Computed values

With r²SCAN+U, we obtain for Cu<sub>3</sub>F<sub>3</sub>O<sub>4</sub>P (R3) an average volume per atom of 14.4 Å³/atom.